Simulation summary

HSE12s gives Ca2ZrSnN4 [P2/m] a lowest optical-branch frequency at the BZ center (negative for an imaginary mode) of 108.9 1/cm. PET-OMAD-S (machine-learned potential) predicts that Ag2BeGeTe4 [I-42m, tetragonal] (on the lattice of BeAg2SnTe4) has a lowest optical-branch frequency at the BZ center (negative for an imaginary mode) of 47.44 1/cm. rev-vdW-DF2 gives beryllium selenide (BeSe) [P4/nmm, tetragonal] a lowest optical-branch frequency at the BZ center (negative for an imaginary mode) of 129.3 1/cm, an average κL at 300 K of 26.33 W/m-K, a lattice thermal conductivity perpendicular to the c axis at 300 K of 38.53 W/m-K, a lattice thermal conductivity in the c direction at 300 K of 1.922 W/m-K and an average κL at 300 K (isotopically pure) of 28.89 W/m-K. DFT-r2SCAN gives CaGeIn4O8 [R3m, rhombohedral] a lowest optical-branch frequency at the BZ center (negative for an imaginary mode) of 92.63 1/cm. DFT-r2SCAN predicts that La4AlGa3 [Cm] has a lowest optical-branch frequency at the BZ center (negative for an imaginary mode) of 67.71 1/cm. DFT-PBEsol gives ordered GeAs0.25P0.75 [I4mm, tetragonal] (at 9 GPa) a lowest optical-branch frequency at the BZ center (negative for an imaginary mode) of 72.08 1/cm. r²SCAN+D3(BJ) gives V2Se [P4/nmm, tetragonal] (on the lattice of Ta2Se) a lowest optical-branch frequency at the BZ center (negative for an imaginary mode) of -81.97 1/cm. DFT-r2SCAN gives BaSi6N8O [Imm2] (-3.6% biaxial strain in the (001) plane) a lowest optical-branch frequency at the BZ center (negative for an imaginary mode) of 82.88 1/cm, a mean electronic dielectric constant ε∞ of 3.994 and a n∞ (orientational average) of 1.998. PET-MAD-S 1.6+D3(BJ) (machine-learned potential) predicts that YFBr2 [P63/mmc] has a lowest optical-branch frequency at the BZ center (negative for an imaginary mode) of 19.14 1/cm. DFT-PBEsol predicts that Zn2Rh3Sb [P-3m1, trigonal] has a lowest optical-branch frequency at the BZ center (negative for an imaginary mode) of 111.0 1/cm, an ab-plane electron-phonon resistivity at 300 K of 20.47 μΩ-cm, a phonon-limited resistivity along the c axis at 300 K of 17.73 μΩ-cm, an e-ph coupling constant of 0.337 and an electron mean free path at 300 K of 10.05 nm. DFT-PBEsol predicts that ordered Ba0.8Ca0.2Te [I4/mmm, tetragonal] (+2.4% biaxial strain in the (110) plane) has a lowest optical-branch frequency at the BZ center (negative for an imaginary mode) of 21.77 1/cm. MACE-MPA-0 (machine-learned potential) predicts that ordered Mg0.25Hg0.75O [I4/mmm, tetragonal] has a lowest optical-branch frequency at the BZ center (negative for an imaginary mode) of 43.82 1/cm. DFT-PBEsol predicts that RbSbTe2 [R-3m, rhombohedral] has a lowest optical-branch frequency at the BZ center (negative for an imaginary mode) of 57.69 1/cm. PET-OMat-S (machine-learned potential) predicts that Al2AgTa [P4/mmm, tetragonal] has a lowest optical-branch frequency at the BZ center (negative for an imaginary mode) of 46.48 1/cm. DFT-PBEsol predicts that AlGaInP3 [P3m1, trigonal] has a lowest optical-branch frequency at the BZ center (negative for an imaginary mode) of 56.61 1/cm. PET-OMAD-S (machine-learned potential) gives ordered Ba0.2Ca0.8O [C2/m, monoclinic] a lowest optical-branch frequency at the BZ center (negative for an imaginary mode) of 82.33 1/cm, an average κL at 300 K of 2.223 W/m-K and an average κL at 300 K (isotopically pure) of 2.229 W/m-K. rVV10 gives Ta2Sn2S7Se [P3m1] a lowest optical-branch frequency at the BZ center (negative for an imaginary mode) of 17.84 1/cm. r²SCAN+D3(BJ)-ATM predicts that CdBa2TeO6 [R-3, rhombohedral] (+1.2% biaxial strain in the (0001) plane) has a lowest optical-branch frequency at the BZ center (negative for an imaginary mode) of 59.29 1/cm, a mean electronic dielectric constant ε∞ of 4.133 and a n∞ (orientational average) of 2.033. r²SCAN+rVV10 predicts that Ni2Te [Cmcm, orthorhombic] (+1% biaxial strain in the (010) plane) has a lowest optical-branch frequency at the BZ center (negative for an imaginary mode) of 79.44 1/cm. EAM (force field) predicts that CuCo3 [I4/mmm, tetragonal] has a lowest optical-branch frequency at the BZ center (negative for an imaginary mode) of 195.4 1/cm. PET-OMat-S (machine-learned potential) predicts that LuTi2InC [P4/mmm] (on the lattice of ScTi2InC) has a lowest optical-branch frequency at the BZ center (negative for an imaginary mode) of 116.3 1/cm. SevenNet-l3i5 (machine-learned potential) predicts that Sn2Ge2S3Se [Cm, monoclinic] (remark: doubtful: it relaxed to a cell whose proportions differ from the given one's by over 8%) has a lowest optical-branch frequency at the BZ center (negative for an imaginary mode) of 51.97 1/cm. PET-OMat-S (machine-learned potential) predicts that InB5P6 [R3] has a lowest optical-branch frequency at the BZ center (negative for an imaginary mode) of 142.4 1/cm. PET-OMAD-S (machine-learned potential) predicts that Zr4SnC2As [P-6m2] has a lowest optical-branch frequency at the BZ center (negative for an imaginary mode) of 74.25 1/cm. DFT-r2SCAN predicts that SnRbH [P21/m, monoclinic] has a lowest optical-branch frequency at the BZ center (negative for an imaginary mode) of 60.81 1/cm. MACE-MPA-0 (machine-learned potential) predicts that Ti6N [Cmmm] has a lowest optical-branch frequency at the BZ center (negative for an imaginary mode) of 74.26 1/cm. DFT-PBEsol gives Rb2Ca2SbBi [P4mm, tetragonal] a lowest optical-branch frequency at the BZ center (negative for an imaginary mode) of 44.15 1/cm, a mean electronic dielectric constant ε∞ of 6.619 and a n∞ (orientational average) of 2.573. DFT-PBEsol gives SrBa2S3 [Immm, orthorhombic] a lowest optical-branch frequency at the BZ center (negative for an imaginary mode) of 78.53 1/cm, a mean electronic dielectric constant ε∞ of 4.972 and a n∞ (orientational average) of 2.230. DFT-PBEsol gives orthorhombic lanthanum gallium oxide [Pnma, orthorhombic] (+0.75% biaxial strain in the (001) plane) a lowest optical-branch frequency at the BZ center (negative for an imaginary mode) of 80.00 1/cm, a mean electronic dielectric constant ε∞ of 5.077 and a n∞ (orientational average) of 2.253. PET-OMAD-S (machine-learned potential) gives CsKNa2Mg4As4 [I4mm] a lowest optical-branch frequency at the BZ center (negative for an imaginary mode) of 63.49 1/cm. DFT-r2SCAN predicts that SnPbSe2 [P4/mmm, tetragonal] (+1.6% biaxial strain in the (001) plane, other dimensions held) has a lowest optical-branch frequency at the BZ center (negative for an imaginary mode) of -80.69 1/cm. DFT-r2SCAN predicts that Ag2TeI4 [I4/m, tetragonal] (-0.8% biaxial strain in the (100) plane) has a lowest optical-branch frequency at the BZ center (negative for an imaginary mode) of 33.30 1/cm.